1. BaBi2 [#63]: r2SCAN+rVV10 unit-cell volume 440.6 Å³, number of atoms in the cell 12
2. ZrSiC2 [#186]: PET-OMAD-S (machine-learned potential) unit cell volume 105.9 Å³, number of formula units Z 2
3. Sr2Bi2O7 [#74]: SevenNet-0 (machine-learned potential) unit cell volume (44 atoms) 694.8 Å³, volume per atom 15.79 Å³
4. Ti2VNi2Al5 [#127]: r2SCAN unit-cell volume 289.0 Å³, number of atoms in the cell 20
5. ScAl3Ga2N6 [#156]: MACE-MPA-0+D3(BJ) (machine-learned potential) unit cell volume 136.4 Å³, number of formula units Z 1, volume per atom 11.37 Å³
6. MgIn2TiN4 [#187]: PET-OMat-S (machine-learned potential) unit cell volume 109.1 Å³, number of formula units Z 1
7. B1 vanadium monocarbide: r2SCAN volume of the conventional unit cell 71.41 Å³, number of formula units Z 4
8. Bi2O2(TeO3) [#39]: r2SCAN unit-cell volume (64 atoms) 1072 Å³, volume per atom 16.75 Å³
9. NiSn2 [#58]: r2SCAN volume of the conventional unit cell 125.6 Å³, number of formula units Z 2
10. nickel monophosphide [#61]: PBE cell volume (Z = 8) 204.3 Å³, volume per atom 12.77 Å³
11. CsK3Na4Se2Te2 [I4mm]: PET-OMat-S (machine-learned potential) volume of the conventional unit cell (24 atoms) 821.7 Å³, volume per atom 34.24 Å³
12. Cu3Be2B6O14 [#215]: r2SCAN+U unit cell volume 393.5 Å³, number of atoms in the cell 50